orthorhombic N1 Zr4 (Cmmm) by SCAN+rVV10 => volume of the unit cell (10 atoms) 194.0 Å³
tetragonal Cu1 Hf1 Sc2 (P4/mmm) by DFT (PBEsol) => conventional cell volume 77.27 Å³, number of formula units Z 1, volume per atom 19.32 Å³
cubic Cu1 Mg1 Sn1 (F-43m) by PET-OMat-S (machine-learned potential) => conventional cell volume (12 atoms) 242.2 Å³, volume per atom 20.19 Å³
tetragonal Bi1 Lu2 N1 (P4/nmm) by HSE06 hybrid DFT => unit cell volume (8 atoms) 176.2 Å³
trigonal As1 S2 Sc3 (P-3m1) by r2SCAN+SOC => cell volume (Z = 1) 111.7 Å³, volume per atom 18.62 Å³
tetragonal Hg1 Mg1 S2 (I-42d) by DFT (PBEsol) => unit-cell volume 382.4 Å³, number of formula units Z 4
orthorhombic Al3 B1 O6 (Pmn2_1) by r2SCAN+U => unit cell volume (Z = 2) 167.4 Å³, volume per atom 8.370 Å³
hcp zinc by BEEF-vdW => cell volume (2 atoms) 32.08 Å³, volume per atom 16.04 Å³
monoclinic Cu2 Ga2 S1 Te3 (C2) by PET-MAD-S 1.6 (machine-learned potential) => conventional cell volume 399.3 Å³, number of formula units Z 2, volume per atom 24.96 Å³
trigonal Mg2 S2 Sc2 Se3 (P-3m1) by r2SCAN+D3(BJ)-ATM => cell volume (9 atoms) 219.7 Å³, volume per atom 24.41 Å³
monoclinic Al5 Cu5 Ge1 O12 (P2/m) by r2SCAN+U+rVV10 => unit-cell volume (23 atoms) 237.8 Å³
AgLi (I41/amd) by DFT (PBEsol) => volume of the conventional unit cell (Z = 4) 124.1 Å³